Q: What does r2SCAN give for CaAl$_3$C$_3$ (P6$_3$/mmc)?
A: The conventional cell volume is 176.8 Å³ and the number of formula units Z is 2.

Task: estimate the r²SCAN+rVV10 result for CaMg$_3$In$_2$ (C2/m).
Answer: conventional cell volume 596.6 Å³, number of formula units Z 4 and volume per atom 24.86 Å³

Task: estimate the r2SCAN result for Tl2BaMo2O8 (R-3m).
Answer: conventional cell volume (hexagonal axes, Z = 3) 701.2 Å³

Task: estimate the PBEsol result for In$_2$GaAlAs$_4$ (Pmm2).
Answer: conventional cell volume (8 atoms) 203.2 Å³

Q: What does HISS give for Hf$_4$N$_3$ (C2/m)?
A: The conventional cell volume is 183.6 Å³ and the number of formula units Z is 2.

Q: What does PBEsol give for BeAlCrSe4 (Imma)?
A: The conventional cell volume is 526.1 Å³, the number of formula units Z is 4 and the volume per atom is 18.79 Å³.

Q: What does OFR2 give for SrPb$_2$Te$_3$ (P$\bar{3}$m1)?
A: The conventional cell volume (6 atoms) is 208.0 Å³.

Q: What does HSE06 give for Ba$_7$MgW$_8$N$_{24}$ (P1)?
A: The conventional cell volume (40 atoms) is 665.6 Å³.

Task: estimate the r2SCAN result for Hf2Zr2Cu3 (P6/mmm).
Answer: conventional cell volume 121.8 Å³, number of formula units Z 1 and volume per atom 17.40 Å³

Q: What does vdW-DF3-opt2 give for YTe3Se (P4/nmm)?
A: The conventional cell volume (10 atoms) is 301.0 Å³ and the volume per atom is 30.10 Å³.

Q: What does r²SCANh give for barium trimolybdate (P2$_1$/c)?
A: The conventional cell volume is 772.2 Å³ and the number of formula units Z is 4.

Q: What does AM05 give for Mg$_2$PdNi (P4/mmm)?
A: The conventional cell volume is 58.72 Å³, the number of atoms in the cell is 4 and the volume per atom is 14.68 Å³.

Task: estimate the PET-OMat-S (machine-learned potential) result for CoPtGe$_4$ (R$\bar{3}$m).
Answer: conventional cell volume (hexagonal axes) 302.4 Å³ and number of formula units Z 3

Task: estimate the r2SCAN result for AlIrF$_6$ (P2$_1$/c).
Answer: conventional cell volume 179.8 Å³ and number of atoms in the cell 16

Q: What does GFN1-xTB (tight binding) give for GeSi$_5$ (P2/m)?
A: The conventional cell volume (Z = 2) is 268.0 Å³ and the volume per atom is 22.34 Å³.

Q: What does r²SCAN+D3 give for trirutile-type magnesium tantalate?
A: The conventional cell volume (Z = 2) is 203.6 Å³.

Q: What does PET-OMat-S+D3(BJ) (machine-learned potential) give for CdMgZn$_2$S$_4$ (P3m1)?
A: The conventional cell volume is 172.3 Å³ and the number of atoms in the cell is 8.

Task: estimate the r²SCAN+rVV10 result for BaSr$_3$Pd$_2$ (C2/m).
Answer: conventional cell volume 904.3 Å³ and number of formula units Z 4

Task: estimate the r2SCAN result for ScNi$_2$Ga$_7$ (I4/mmm).
Answer: conventional cell volume (20 atoms) 311.7 Å³

Task: estimate the r2SCAN result for Li2CaGeO4 (I-42m).
Answer: conventional cell volume 173.0 Å³ and number of formula units Z 2

Task: estimate the PBE+D3(BJ) result for ordered Mo₀.₅W₀.₅PI (P6̄m2).
Answer: conventional cell volume 119.6 Å³ and number of atoms in the cell 6

Q: What does PW91 give for CaF2-type nickel disilicide?
A: The conventional cell volume (Z = 4) is 162.4 Å³.

Task: estimate the r2SCAN result for Hf$_4$NbMoN$_6$ (Amm2).
Answer: conventional cell volume 268.5 Å³, number of formula units Z 2 and volume per atom 11.19 Å³

Task: estimate the PBEsol result for BaSrHfTiO6 (F-43m).
Answer: conventional cell volume 522.1 Å³ and number of formula units Z 4

Task: estimate the PBE result for KCu$_2$S$_2$ (I4/mmm).
Answer: conventional cell volume 197.1 Å³ and number of atoms in the cell 10

Task: estimate the MACE-MPA-0 (machine-learned potential) result for ordered Mg$_{0.75}$Zn$_{0.25}$O (Cm).
Answer: conventional cell volume (16 atoms) 194.8 Å³ and volume per atom 12.18 Å³

Task: estimate the HSEsol result for Cu$_{16}$InAl$_{15}$Se$_{24}$S$_8$ (P1).
Answer: conventional cell volume (64 atoms) 1318 Å³ and volume per atom 20.59 Å³

Task: estimate the r²SCAN+rVV10 result for rubidium tribromide (Pnma).
Answer: conventional cell volume 544.2 Å³ and number of formula units Z 4

Task: estimate the r2SCAN result for Nb$_4$NiP (P4/mcc).
Answer: conventional cell volume (Z = 2) 187.2 Å³

Q: What does LDA give for γ-gallium selenide (R3m)?
A: The conventional cell volume (hexagonal axes, 12 atoms) is 280.6 Å³.

Q: What does r2SCAN give for vacancy-ordered double perovskite rubidium hexachloroplatinate (Fm$\bar{3}$m)?
A: The conventional cell volume is 989.4 Å³ and the number of formula units Z is 4.

Task: estimate the PBEsol result for CaThF$_6$ (Pmma).
Answer: conventional cell volume (Z = 2) 198.4 Å³